Simulation summary

hcp Sn [P63/mmc, no. 194] was studied in optB88-vdW, where its unit cell volume (2 atoms) equals 55.98 Å³.